Computed values

Compound & Symmetry & System & Theory & Phonon-limited temperature coefficient of resistivity α (300 K) [% per K] \\
\hline
trigonal Ba₂Pt₃ & P-3m1, #164 & spin-orbit: if heavy & Ziman's formula (on r2SCAN's electron-phonon coupling, with PBEsol's spin-orbit correction) & 0.342 \\